* ScHfGe2 [Amm2, no. 38]: r²SCAN avg. Bader vol. (Sc) 11.3 Å3, avg. Bader vol. (Hf) 15.9 Å3, avg. Bader vol. (Ge) 23.4 Å3
* ABW-type RbAlSiO4: r²SCAN avg. Bader vol. (Rb) 26.9 Å3, avg. Bader vol. (Al) 3.5 Å3, avg. Bader vol. (Si) 2.7 Å3, avg. Bader vol. (O) 18.2 Å3
* InTiTe2 [P-3m1, no. 164]: r2SCAN+rVV10 avg. Bader vol. (In) 28.6 Å3, avg. Bader vol. (Ti) 11.7 Å3, avg. Bader vol. (Te) 35.5 Å3
* Ni14GaSi [P4/mmm, no. 123]: r²SCAN avg. Bader vol. (Ni) 10.6 Å3, avg. Bader vol. (Ga) 10.7 Å3, avg. Bader vol. (Si) 11.1 Å3
* Cs2Zn3O4 [Ibam]: r²SCAN avg. Bader vol. (Cs) 29.8 Å3, avg. Bader vol. (Zn) 11.1 Å3, avg. Bader vol. (O) 15.2 Å3
* ordered Hf0.5Ti0.5N [R-3m, no. 166]: r²SCAN avg. Bader vol. (Hf) 10.5 Å3, avg. Bader vol. (Ti) 8.3 Å3, avg. Bader vol. (N) 11.8 Å3
* indium orthotantalate [Pbcn, no. 60]: r²SCAN avg. Bader vol. (In) 11.2 Å3, avg. Bader vol. (Ta) 9.2 Å3, avg. Bader vol. (O) 12.8 Å3
* Pr3Pt4 [R-3, no. 148]: r²SCAN avg. Bader vol. (Pr) 18.9 Å3, avg. Bader vol. (Pt) 25.7 Å3
* green phase Y-211: r2SCAN+U avg. Bader vol. (Ba) 22.7 Å3, avg. Bader vol. (Y) 12.0 Å3, avg. Bader vol. (Cu) 9.8 Å3, avg. Bader vol. (O) 13.3 Å3
* La2CuS4 [P2_1/c, no. 14]: r²SCAN avg. Bader vol. (La) 20.7 Å3, avg. Bader vol. (Cu) 13.5 Å3, avg. Bader vol. (S) 25.1 Å3
* CeCoCd [Cmcm]: r²SCAN avg. Bader vol. (Ce) 20.1 Å3, avg. Bader vol. (Co) 16.0 Å3, avg. Bader vol. (Cd) 23.4 Å3
* LaScNi2 [R-3m]: r²SCAN avg. Bader vol. (La) 23.6 Å3, avg. Bader vol. (Sc) 12.7 Å3, avg. Bader vol. (Ni) 22.0 Å3
* La23Mg4Rh7 [P6_3mc, no. 186]: r²SCAN avg. Bader vol. (La) 30.7 Å3, avg. Bader vol. (Mg) 30.9 Å3, avg. Bader vol. (Rh) 30.6 Å3
* MgNiNpO6 [C2/c, no. 15]: r2SCAN+U avg. Bader vol. (Mg) 4.9 Å3, avg. Bader vol. (Ni) 7.6 Å3, avg. Bader vol. (Np) 13.0 Å3, avg. Bader vol. (O) 12.8 Å3
* BaCu4F12 [Im-3m]: r²SCAN avg. Bader vol. (Ba) 19.8 Å3, avg. Bader vol. (Cu) 7.7 Å3, avg. Bader vol. (F) 14.0 Å3
* C13H28N2O13 [P1, no. 1]: r2SCAN+rVV10 avg. Bader vol. (C) 5.9 Å3, avg. Bader vol. (H) 4.2 Å3, avg. Bader vol. (O) 15.6 Å3, avg. Bader vol. (N) 15.2 Å3
* Pt2TaGa [P6_3/mmc, no. 194]: r²SCAN avg. Bader vol. (Pt) 19.7 Å3, avg. Bader vol. (Ta) 13.8 Å3, avg. Bader vol. (Ga) 12.0 Å3
* Ca2CoRhN2 [Pmmm, no. 47]: r²SCAN avg. Bader vol. (Ca) 12.6 Å3, avg. Bader vol. (Co) 18.1 Å3, avg. Bader vol. (Rh) 23.0 Å3, avg. Bader vol. (N) 13.5 Å3
* PaSe5 [Cmcm, no. 63]: r2SCAN+rVV10 avg. Bader vol. (Pa) 19.7 Å3, avg. Bader vol. (Se) 30.8 Å3
* Sr3Rh4As4 [I-43m]: r²SCAN avg. Bader vol. (Sr) 18.9 Å3, avg. Bader vol. (Rh) 20.4 Å3, avg. Bader vol. (As) 22.9 Å3
* CaNiGe2 [Cmcm, no. 63]: r²SCAN avg. Bader vol. (Ca) 13.6 Å3, avg. Bader vol. (Ni) 15.5 Å3, avg. Bader vol. (Ge) 21.9 Å3
* ZnIBr [Ima2, no. 46]: r2SCAN+rVV10 avg. Bader vol. (Zn) 14.5 Å3, avg. Bader vol. (I) 48.8 Å3, avg. Bader vol. (Br) 39.4 Å3
* LaIrIn [C2/m]: r²SCAN avg. Bader vol. (La) 22.6 Å3, avg. Bader vol. (Ir) 25.5 Å3, avg. Bader vol. (In) 24.8 Å3
* CuCdAlS3 [Cm, no. 8]: r²SCAN avg. Bader vol. (Cu) 14.1 Å3, avg. Bader vol. (Cd) 19.6 Å3, avg. Bader vol. (Al) 5.4 Å3, avg. Bader vol. (S) 27.9 Å3
* ScAgSb2 [P4/nmm, no. 129]: r²SCAN avg. Bader vol. (Sc) 12.8 Å3, avg. Bader vol. (Ag) 19.9 Å3, avg. Bader vol. (Sb) 29.3 Å3
* δ-yttrium(II) hydride [Fm-3m, no. 225]: r²SCAN avg. Bader vol. (Y) 15.8 Å3, avg. Bader vol. (H) 9.7 Å3
* Ba8Pt2Au3 [C2/m, no. 12]: r²SCAN avg. Bader vol. (Ba) 42.6 Å3, avg. Bader vol. (Pt) 45.0 Å3, avg. Bader vol. (Au) 46.6 Å3
* ordered BaZn3Ga0.5Al0.5 [C2/m, no. 12]: r²SCAN avg. Bader vol. (Ba) 29.0 Å3, avg. Bader vol. (Zn) 20.9 Å3, avg. Bader vol. (Ga) 24.6 Å3, avg. Bader vol. (Al) 19.6 Å3
* double perovskite Ba2TmNbO6: r²SCAN avg. Bader vol. (Ba) 22.6 Å3, avg. Bader vol. (Tm) 11.7 Å3, avg. Bader vol. (Nb) 8.8 Å3, avg. Bader vol. (O) 13.7 Å3
* Hf4MnPd15 [P4/mmm, no. 123]: r²SCAN avg. Bader vol. (Hf) 12.4 Å3, avg. Bader vol. (Mn) 11.4 Å3, avg. Bader vol. (Pd) 16.8 Å3
* EuBr3·6H2O [P2/c, no. 13]: r2SCAN+rVV10 avg. Bader vol. (Eu) 15.4 Å3, avg. Bader vol. (O) 17.6 Å3, avg. Bader vol. (H) 2.2 Å3, avg. Bader vol. (Br) 40.1 Å3
* EuNi2Ga3 [Cmcm, no. 63]: r²SCAN avg. Bader vol. (Eu) 20.1 Å3, avg. Bader vol. (Ni) 14.3 Å3, avg. Bader vol. (Ga) 16.6 Å3